When BaMo2H8 [Cm] is calculated with r²SCAN, the quadrupole coupling size (Mo) is 5.95 MHz and the highest NQR line (Mo) is 1.63 MHz. When AsF8K2 [C2/m, No. 12] is calculated with r²SCAN, the quadrupole coupling size (As) is 17.4 MHz and the highest NQR line (As) is 8.75 MHz. We ran r2SCAN+rVV10 on ClGdH2S2 [P21/m, No. 11] and found that its quadrupole coupling size (Cl) is 8.71 MHz and its highest NQR line (Cl) is 4.58 MHz. We ran r²SCAN on CaAlGe [P63/mmc] and found that its quadrupole coupling size (Ge) is 8.30 MHz and its highest NQR line (Ge) is 1.38 MHz. When GaO6PaSr2 [P21/c, No. 14] is calculated with r²SCAN, the quadrupole coupling size (Ga) is 1.33 MHz, the highest NQR line (Ga) is 0.714 MHz, the field gradient Vzz (Pa) is -6.10 ×10²¹ V/m² and the field gradient's asymmetry (Pa) is 0.90. When IrNb2Ni [P4/mmm, No. 123] is calculated with r²SCAN, the quadrupole coupling size (Ni) is 11.8 MHz and the highest NQR line (Ni) is 5.92 MHz. When Zr2MnAu [P4/mmm] is calculated with r²SCAN, the quadrupole coupling size (Mn) is 8.04 MHz and the highest NQR line (Mn) is 2.41 MHz. We ran r²SCAN on Ag6AlIn [P4/mmm, No. 123] and found that its quadrupole coupling size (Al) is 0.286 MHz and its highest NQR line (Al) is 0.086 MHz.